| Crystal | Symmetry | Theory | Remark | Result |
|---|---|---|---|---|
| In3GaAlSb5 | Cm | DFT (PBE) | - | volume of the conventional unit cell 676.5 Å³; number of formula units Z 2 |
| corundum-type Cr$_2$O$_3$ | - | rigid-ion Morse (force field) | - | volume of the conventional unit cell (hexagonal axes) 294.5 Å³; number of formula units Z 6 |
| orthorhombic LiO$_4$SiY | Pnma, no. 62 | r2SCAN meta-GGA | - | volume of the conventional unit cell (Z = 4) 334.9 Å³ |
| tetragonal FeLiO$_2$ | I-42d, no. 122 | r2SCAN+U | - | volume of the conventional unit cell 176.0 Å³; number of formula units Z 4 |
| Nb4SnB2P | P-6m2 | r2SCAN meta-GGA | - | volume of the conventional unit cell (Z = 1) 122.5 Å³; volume per atom 15.31 Å³ |
| TiNi5 | C2/m | DFT (PBEsol) | - | volume of the conventional unit cell 131.7 Å³; number of atoms in the cell 12 |
| rhombohedral I$_2$Zr | R3m, no. 160 | HSE06+D3 | - | volume of the conventional unit cell (hexagonal axes, Z = 3) 255.7 Å³ |
| monoclinic Nb$_5$Ti | C2/m, no. 12 | PET-OMAD-S (machine-learned potential) | - | volume of the conventional unit cell (12 atoms) 208.0 Å³ |
| zircon-type LuO$_4$V | - | DFT-LDA | - | volume of the conventional unit cell (Z = 4) 292.5 Å³ |
| tetragonal Ba$_2$Bi$_4$Cd$_3$Mg | P-4m2, no. 115 | r2SCAN+rVV10 | - | volume of the conventional unit cell 320.2 Å³; number of formula units Z 1 |
| tetragonal B$_2$Be$_3$Si | P4$_2$/nmc, no. 137 | r2SCAN meta-GGA | - | volume of the conventional unit cell (48 atoms) 410.4 Å³ |
| zincblende CdSe | - | DFT-LDA | - | volume of the conventional unit cell 219.6 Å³; number of atoms in the cell 8 |
| InSb-IV | Cmcm, no. 63 | r2SCAN-L | doubtful: it relaxed to a cell whose proportions differ from the given one's by over 8% | volume of the conventional unit cell 696.8 Å³; number of formula units Z 12 |
| TmHg5 | Cmmm | r2SCAN meta-GGA | - | volume of the conventional unit cell (12 atoms) 279.4 Å³; volume per atom 23.28 Å³ |
| monoclinic Bi$_4$F$_3$N$_3$ | C2/m, no. 12 | SevenNet-0 (machine-learned potential) | - | volume of the conventional unit cell (20 atoms) 352.6 Å³; volume per atom 17.63 Å³ |
| Mg2MnSe3 | Imm2 | PET-OMat-S+D3(BJ) (machine-learned potential) | not the ground state | volume of the conventional unit cell 303.7 Å³; number of formula units Z 2 |